DFT (r2SCAN) predicts that CuRu5Sc6 in Immm has an elastic modulus c11 of 217 GPa, an elastic modulus c12 of 88.3 GPa, an elastic modulus c13 of 117 GPa, an elastic modulus c22 of 239 GPa, an elastic modulus c23 of 90.7 GPa and an elastic modulus c33 of 219 GPa. r²SCAN+U+rVV10 shifted to the HSE06 gap predicts that MnTlGe2Cl8 in P-1 has a refractive index at 57° from [001] at a wavelength of 589 nm of 1.83, a refractive index at 35° from [001] at a wavelength of 589 nm of 1.97 and a RI at 589 nm (vibration direction 34° from a) of 2.04.